Simulation summary

Within r2SCAN meta-GGA, AgIn5Ti4 (space group P4/mmm, No. 123) is found to have an average net Bader charge per Ti atom of 0.85 e, an average net Bader charge per Ag atom of -0.25 e and an average net Bader charge per In atom of -0.63 e.
Within r2SCAN+rVV10, La2NdSe6Tl3 (space group C2/m, No. 12) is found to have an average net Bader charge per Tl atom of 0.56 e, an average net Bader charge per La atom of 1.83 e, an average net Bader charge per Nd atom of 1.86 e and an average net Bader charge per Se atom of -1.20 e.
Within r2SCAN+U+rVV10, Ra2CuBr6 (space group P21/c) is found to have an average net Bader charge per Ra atom of 1.61 e, an average net Bader charge per Cu atom of 0.82 e and an average net Bader charge per Br atom of -0.67 e.
Within r2SCAN meta-GGA, GaN3Ti4 (space group P63/mmc, No. 194) is found to have an average net Bader charge per Ga atom of -0.98 e, an average net Bader charge per Ti atom of 1.63 e and an average net Bader charge per N atom of -1.85 e.
Ge4La2MnRh3 (space group P-4m2, No. 115) was studied in r2SCAN meta-GGA, where its average net Bader charge per La atom equals 1.58 e, its average net Bader charge per Mn atom equals 0.55 e, its average net Bader charge per Rh atom equals -0.91 e and its average net Bader charge per Ge atom equals -0.24 e.
YPdPt (space group Cmcm) was studied in r2SCAN meta-GGA, where its average net Bader charge per Y atom equals 1.79 e, its average net Bader charge per Pd atom equals -0.81 e and its average net Bader charge per Pt atom equals -0.97 e.
Within r2SCAN+rVV10, C7H7BN2O (space group P21/c, No. 14) is found to have an average net Bader charge per C atom of -0.03 e, an average net Bader charge per H atom of 0.19 e, an average net Bader charge per B atom of 2.25 e, an average net Bader charge per O atom of -1.47 e and an average net Bader charge per N atom of -0.95 e.
Ag6Pd5Pt (space group Immm, No. 71) was studied in r2SCAN meta-GGA, where its average net Bader charge per Pd atom equals -0.12 e, its average net Bader charge per Pt atom equals -0.36 e and its average net Bader charge per Ag atom equals 0.16 e.
Within r2SCAN meta-GGA, AgHf2S4 (space group Fd-3m) is found to have an average net Bader charge per Ag atom of 0.48 e, an average net Bader charge per Hf atom of 2.14 e and an average net Bader charge per S atom of -1.19 e.
Ca4ScTe5 (space group I4/mmm, No. 139) was studied in r2SCAN+rVV10, where its average net Bader charge per Ca atom equals 1.45 e, its average net Bader charge per Sc atom equals 1.58 e and its average net Bader charge per Te atom equals -1.48 e.
Sr3Be2O5 (space group P21/c) was studied in r2SCAN meta-GGA, where its average net Bader charge per Sr atom equals 1.59 e, its average net Bader charge per Be atom equals 1.73 e and its average net Bader charge per O atom equals -1.64 e.
Within r2SCAN meta-GGA, AgGe2HfO7 (space group C2, No. 5) is found to have an average net Bader charge per Ag atom of 1.08 e, an average net Bader charge per Hf atom of 2.78 e, an average net Bader charge per Ge atom of 2.52 e and an average net Bader charge per O atom of -1.27 e.
C3TiZr2 (space group P-3m1, No. 164) was studied in r2SCAN meta-GGA, where its average net Bader charge per Zr atom equals 1.98 e, its average net Bader charge per Ti atom equals 1.80 e and its average net Bader charge per C atom equals -1.92 e.
MgCdS2 (space group R-3m) was studied in r2SCAN meta-GGA, where its average net Bader charge per Mg atom equals 1.71 e, its average net Bader charge per Cd atom equals 1.04 e and its average net Bader charge per S atom equals -1.37 e.
CaNi3RhC (space group P6/mmm) was studied in r2SCAN meta-GGA, where its average net Bader charge per Ca atom equals 1.34 e, its average net Bader charge per Ni atom equals 0.07 e, its average net Bader charge per Rh atom equals -0.58 e and its average net Bader charge per C atom equals -0.96 e.
AlAuY (space group Pnma, No. 62) was studied in r2SCAN meta-GGA, where its average net Bader charge per Y atom equals 1.72 e, its average net Bader charge per Au atom equals -2.89 e and its average net Bader charge per Al atom equals 1.16 e.